DFT results

With r²SCAN+rVV10 and r²SCAN, we obtain for orthorhombic CsBaPS4 [Pnma] a dimensionless Fröhlich coupling strength for electrons of 2.99, a polaron binding energy for electrons of 61 meV, an electron polaron effective mass of 1.2 mₑ, a Fröhlich α (holes) of 4.53, a hole polaron binding energy of 97 meV and a mean longitudinal optical phonon energy of 20 meV.
With r2SCAN meta-GGA, we obtain for hexagonal LuGaO3 [P63cm] a dimensionless Fröhlich coupling strength for electrons of 1.43, a polaron binding energy for electrons of 105 meV, an electron polaron effective mass of 0.48 mₑ and a mean longitudinal optical phonon energy of 72 meV.